Simulation summary

- CaAg3Rh4O12 in Im-3: r2SCAN color coordinate L* 65, a* value 5, b* 0.00, CIELAB chroma C* 5
- Zn₂HgMgSe₄ in P-4m2, -1.5% (001) biaxial strain: HSE06 calculated direct band gap 1.655 eV, strain energy Es 2.218 meV atom⁻¹, mean in-plane stress (negative in compression) -0.944 GPa